Calculated properties

With GGA-PBE, we obtain for CdSnSeTe (space group P3m1) a volume of the unit cell of 139.7 Å³ and a number of atoms in the cell of 4.
Calculations on AlAg3 (space group Fm-3m, no. 225) with GGA-PBEsol yield a volume of the unit cell of 260.6 Å³ and a number of atoms in the cell of 16.
With r²SCAN, we obtain for FePa2Si3 (space group Imm2, no. 44) a volume of the unit cell of 218.2 Å³ and a number of atoms in the cell of 12.
With r²SCAN+rVV10, we obtain for Bi2GeS4 (space group R-3m) a volume of the unit cell (hexagonal axes, 21 atoms) of 509.7 Å³.
With PET-OMat-S (machine-learned potential), we obtain for CoHf2 (space group I4/mcm, no. 140) a volume of the unit cell of 215.4 Å³, a number of formula units Z of 4 and a volume per atom of 17.95 Å³.
With HSE06, we obtain for In2Ga3PAs4 (space group Imm2) a volume of the unit cell of 489.8 Å³, a number of atoms in the cell of 20 and a volume per atom of 24.49 Å³.
With GGA-PBEsol, we obtain for stannite Cu2MnSnS4 (space group I-42m) a volume of the unit cell (Z = 2) of 313.7 Å³ and a volume per atom of 19.61 Å³.
Calculations on Ti3TeO8 (space group P1) with r²SCAN yield a volume of the unit cell of 217.9 Å³, a number of formula units Z of 1 and a volume per atom of 18.16 Å³.